Computed values

Formula  Symmetry  Method  Result
Ba3CeMgS6  R-3c  r²SCAN+rVV10  zz component of the Ba electric-field-gradient tensor in its principal axis system 5.09 ×10²¹ V/m²; asymmetry parameter of the electric field gradient at Ba 0.24; absolute value of eQV_zz/h at the barium nucleus 29.1 MHz; frequency of the uppermost Ba NQR line 14.7 MHz; zz component of the Ce electric-field-gradient tensor in its principal axis system -19.6 ×10²¹ V/m²; asymmetry parameter of the electric field gradient at Ce 0.00
ordered CsBr₀.₈Cl₀.₂  Immm, #71  r²SCAN+rVV10  averaged Cs self-IFC 27 N/m; averaged Br self-IFC 26 N/m; averaged Cl self-IFC 22 N/m